First-principles data

When hexagonal LaZnPb in P63mc is calculated with optPBE-vdW, the cell volume is 164.6 Å³ and the number of formula units Z is 2.

We ran r2SCAN+rVV10 on tetragonal PbZnBr4 in I41/amd and found that its cell volume (Z = 4) is 792.0 Å³.

When rhombohedral Cd2STe in R3m is calculated with PBEsol, the cell volume (hexagonal axes) is 351.5 Å³ and the number of formula units Z is 3.

We ran PET-MAD-S 1.6 (machine-learned potential) on B2 ZnAu in Pm-3m and found that its cell volume (Z = 1) is 31.20 Å³.

We ran PBEsol on triclinic FeRh2S4 in P-1 and found that its cell volume (Z = 1) is 102.4 Å³.

When hexagonal Y3CuAg2Ga3 in P-62m is calculated with PBEsol, the cell volume (Z = 1) is 176.2 Å³ and the volume per atom is 19.58 Å³.

We ran PET-OMat-S (machine-learned potential) on TiAl2 in P63/mmc and found that its cell volume is 193.5 Å³ and its number of atoms in the cell is 12.

When cubic Cs2SCl6 in Fm-3m is calculated with PBEsol, the cell volume (36 atoms) is 1048 Å³.

We ran PBEsol on rhombohedral PdAlSn in R3m and found that its cell volume (hexagonal axes) is 164.4 Å³, its number of formula units Z is 3 and its volume per atom is 18.27 Å³.

When BaZnOS in Cmcm is calculated with r²SCAN, the cell volume (Z = 4) is 312.5 Å³.

We ran PBE on cubic AlInGa6Sb8 in F-43m and found that its cell volume is 1974 Å³, its number of formula units Z is 4 and its volume per atom is 30.84 Å³.

We ran PET-OMAD-S (machine-learned potential) on orthorhombic TaNb2Au6Ga3 in Cmmm and found that its cell volume (Z = 2) is 400.9 Å³ and its volume per atom is 16.71 Å³.

When rhombohedral LaAu in R-3m is calculated with r²SCAN, the cell volume (hexagonal axes, 6 atoms) is 179.1 Å³.

When tetragonal CoFePt3Ni3 in P-4m2 is calculated with PBE, the cell volume (8 atoms) is 103.9 Å³.

When orthorhombic ScHgGaAl in Pmmm is calculated with PBEsol, the cell volume is 72.00 Å³ and the number of formula units Z is 1.

When orthorhombic Ir8Ge3Si in Pmm2 is calculated with MACE-MPA-0 (machine-learned potential), the cell volume is 173.2 Å³ and the number of formula units Z is 1.